PBEsol run on Pt3Pd2 (space group I4/mmm) finished: volume of the conventional unit cell = 148.0 Å³, number of formula units Z = 2
r2SCAN run on KC2N3 (space group Cm) finished: unit cell volume (36 atoms) = 482.0 Å³
r2SCAN run on GaAlO3 (space group R3c) finished: unit-cell volume (hexagonal axes, Z = 6) = 271.2 Å³, volume per atom = 9.039 Å³
r2SCAN run on AlB2P2As (space group I-4m2) finished: volume of the unit cell (Z = 2) = 181.5 Å³